Calculated properties

| Crystal | Space group | Method | Magnetic moment [μB/formula unit] |
|---|---|---|---|
| Li3Ru4Rh2Si3 | I4/mmm | r²SCAN | 0.00 |
| MoRe2C | P3m1 | r²SCAN | 0.00 |
| MgSn3 | Pm-3m | r²SCAN | 0.00 |
| Li2CuCl4 | C2/m | r²SCAN+rVV10 | 0.00 |